LaIrCu (Pnma)
functional: r2SCAN
cell volume: 237.2 Å³
number of formula units Z: 4
volume per atom: 19.77 Å³

Y2CuZn (P4/mmm)
functional: r2SCAN
cell volume: 86.72 Å³
number of formula units Z: 1
volume per atom: 21.68 Å³

Rb6Be8O11 (P-1)
functional: r2SCAN
cell volume (Z = 1): 369.0 Å³
volume per atom: 14.76 Å³

Ca3La3AsP2S3 (Cm)
functional: r2SCAN
cell volume (24 atoms): 631.0 Å³

B20 cobalt monosilicide
functional: r2SCAN
cell volume: 84.08 Å³
number of atoms in the cell: 8

Ta4GaGeC2 (P-6m2)
functional: PBEsol
cell volume (Z = 1): 111.7 Å³

Sc4PAsBiSb (P2/m)
functional: BEEF-vdW
cell volume: 184.1 Å³
number of formula units Z: 1

euclase (BeAlSiO4(OH))
functional: r2SCAN
cell volume (36 atoms): 312.1 Å³

MgZn (Pm-3m)
functional: PET-OMAD-S (machine-learned potential)
cell volume (2 atoms): 34.43 Å³
volume per atom: 17.21 Å³

Au2SiSb (R-3m)
functional: MS-B86bl
cell volume (hexagonal axes, 12 atoms): 237.1 Å³

Mg2La3ScZr2O2 (Fmmm)
functional: MACE-MPA-0 (machine-learned potential)
cell volume: 898.6 Å³
number of formula units Z: 4

ε-titanium monoxide
functional: r2SCAN
cell volume: 61.55 Å³
number of atoms in the cell: 6
volume per atom: 10.26 Å³

AuSbSSe (R3m)
functional: PBE+D3(BJ)
cell volume (hexagonal axes, 12 atoms): 261.8 Å³
volume per atom: 21.81 Å³

GeSiAs2 (R3m)
functional: r²SCAN+D4
cell volume (hexagonal axes, 12 atoms): 282.5 Å³

bismuth sulfide (C2/m)
functional: LDA
cell volume (Z = 2): 244.4 Å³
volume per atom: 24.44 Å³

cubic barium stannate
functional: LAK
cell volume (5 atoms): 72.60 Å³

Pb2CdSnTe4 (Cccm)
functional: r2SCAN
cell volume: 1038 Å³
number of atoms in the cell: 32

Ba5TaNb3O15 (P3m1)
functional: MACE-MPA-0 (machine-learned potential)
cell volume (24 atoms): 360.7 Å³

CrMnPt6 (P4/mmm)
functional: PBEsol
cell volume: 115.5 Å³
number of atoms in the cell: 8

Rh4Pt5 (I4/mmm)
functional: r2SCAN
cell volume: 262.6 Å³
number of atoms in the cell: 18
volume per atom: 14.59 Å³

MgZnSi2N4 (I-4)
functional: r2SCAN
cell volume (16 atoms): 166.2 Å³

La6NiSn2 (P-62m)
functional: r2SCAN
cell volume (Z = 1): 281.8 Å³
volume per atom: 31.31 Å³

ZrAs (Fm-3m)
functional: r2SCAN
cell volume: 162.7 Å³
number of formula units Z: 4

Lu3GaC (Pm-3m)
functional: r2SCAN
cell volume: 103.0 Å³
number of formula units Z: 1

Y2Mo2O7 (I41/a)
functional: r²SCAN+U
cell volume (44 atoms): 546.0 Å³
volume per atom: 12.41 Å³

CdSbO2Cl (C2/m)
functional: SOGGA
cell volume (20 atoms): 331.0 Å³

Cu2MgSiSe2Te2 (Fmm2)
functional: HISS
cell volume (32 atoms): 793.4 Å³
volume per atom: 24.80 Å³

ScRu2Ga (P4/mmm)
functional: r2SCAN
cell volume: 58.96 Å³
number of formula units Z: 1

LiRh3 (Imm2)
functional: PET-MAD-S 1.6 (machine-learned potential)
cell volume (Z = 2): 105.7 Å³

Nb6VRu5 (Cmmm)
functional: r2SCAN
cell volume (24 atoms): 376.1 Å³
volume per atom: 15.67 Å³

CaTlSeCl (R3m)
functional: r²SCAN+rVV10
cell volume (hexagonal axes): 351.0 Å³
number of atoms in the cell: 12
volume per atom: 29.25 Å³

AcPd2Ge2 (C2/c)
functional: PBEsol
cell volume: 415.0 Å³
number of formula units Z: 4